DFT results

compound  symmetry  case  functional  remark  result
Cu6Sn5  C2/c  -  DFT (r2SCAN)  -  electronic heat capacity 2 J/(mol K)
Be2SrN2  No. 140  -  r2SCAN, quasi-harmonic to first order, at constant pressure, with the electrons' part, if any  -  r2SCAN isobaric heat capacity at room temperature 79.0 J/(mol K)
L12 Al3Ti  No. 221  -0.5% biaxial strain in the (001) plane  PBEsol+DMFT  -  Sommerfeld coefficient γ 5.812 mJ/(mol K²)
RuMoNb2  No. 123  -  DFT-PBEsol  -  absolute entropy at 298.15 K 118.96 J/(mol K)
Co5WTi6  No. 71  -  PBEsol+DMFT  -  Sommerfeld coefficient γ 40.91 mJ/(mol K²)
Os2Pr  No. 227  -  DFT (r2SCAN)  4f levels left out  energy above the ground-state hull 41 meV atom⁻¹; Fermi-level density of states 1.14 per eV per atom; γ_band 8.10 mJ/(mol K²); mass density 15.18 g/cm^3; DFT+SOC formation energy -0.087 eV atom⁻¹
GdLaO2  No. 166  -  DFT (r2SCAN)  -  energy above the ground-state hull 32 meV atom⁻¹; cohesive energy (E_coh) 6.47 eV atom⁻¹; Fermi-level density of states 0.27 per eV per atom; γ_band 2.60 mJ/(mol K²); mass density 8.55 g/cm^3
CoPd5  P-62m  -  PBEsol+DMFT  -  Sommerfeld coefficient γ 115.50 mJ/(mol K²)